Simulation summary

DFT-PBE run on fluorite-type cobalt disilicide (No. 225) finished: volume of the unit cell = 154.0 Å³, number of atoms in the cell = 12, volume per atom = 12.83 Å³
r²SCAN+D3(BJ) run on NaLiNb2O6 (R3) finished: volume of the unit cell (hexagonal axes) = 337.5 Å³, number of formula units Z = 3
PET-OMat-S (machine-learned potential) run on Co7Cu3 (No. 156) finished: volume of the unit cell = 111.3 Å³, number of formula units Z = 1, volume per atom = 11.13 Å³
PBE+D4 run on Zn4S3O (No. 215) finished: volume of the unit cell (8 atoms) = 140.1 Å³, volume per atom = 17.51 Å³
DFT-PBE run on GaAlBi2 (No. 160) finished: volume of the unit cell (hexagonal axes) = 402.0 Å³, number of formula units Z = 3
DFT-r2SCAN run on lanthanum(III) selenate (No. 167) finished: volume of the unit cell (hexagonal axes) = 2247 Å³, number of atoms in the cell = 102
DFT-r2SCAN run on RbHf7Nb2N10 (No. 166) finished: volume of the unit cell (hexagonal axes, Z = 3) = 730.2 Å³
MS2 run on thorianite (thorium oxide) finished: volume of the unit cell = 172.8 Å³, number of formula units Z = 4
DFT-PBEsol run on TiIr4Cu (F-43m) finished: volume of the unit cell (Z = 4) = 368.1 Å³, volume per atom = 15.34 Å³
EAM (force field) run on A15 molybdenum finished: volume of the unit cell (8 atoms) = 130.8 Å³
DFT-r2SCAN run on LaNb2VO6 (No. 38) finished: volume of the unit cell = 260.2 Å³, number of formula units Z = 2
DFT-r2SCAN run on Nb6Cu7 (R-3m) finished: volume of the unit cell (hexagonal axes, 39 atoms) = 561.6 Å³, volume per atom = 14.40 Å³
DFT-HSE06 run on N-niobia (No. 12) finished: volume of the unit cell (112 atoms) = 1567 Å³
r²SCAN+rVV10 run on CoCN2 (P63/mmc) finished: volume of the unit cell (Z = 2) = 69.94 Å³, volume per atom = 8.742 Å³
MACE-MPA-0 (machine-learned potential) run on Nb2Mo5 (No. 12) finished: volume of the unit cell = 228.6 Å³, number of formula units Z = 2
DFT (LDA) run on HfZrCo2Ni2In2 (No. 115) (remark: doubtful) finished: volume of the unit cell (8 atoms) = 115.2 Å³, volume per atom = 14.40 Å³
LAK run on cubic aluminium arsenide finished: volume of the unit cell (8 atoms) = 188.3 Å³
DFT-PBEsol run on NaLiRa2Ag2As4 (No. 21) finished: volume of the unit cell = 472.9 Å³, number of atoms in the cell = 20
optB86b-vdW run on Rb2Au2P2Se6 (No. 12) finished: volume of the unit cell = 668.2 Å³, number of formula units Z = 2, volume per atom = 27.84 Å³
optB88-vdW run on Mg2CdTe3 (No. 36) finished: volume of the unit cell (Z = 4) = 829.8 Å³
r²SCAN+rVV10 run on HgP2 (No. 194) finished: volume of the unit cell (Z = 2) = 135.0 Å³
HISS+SOC run on La4Cr4SeS (No. 12) (remark: not the ground state; doubtful) finished: volume of the unit cell (20 atoms) = 477.5 Å³
DFT-PBEsol run on CaLaPt (No. 63) finished: volume of the unit cell (Z = 4) = 361.4 Å³
revTPSS run on V2MnFe (No. 225) finished: volume of the unit cell = 182.3 Å³, number of formula units Z = 4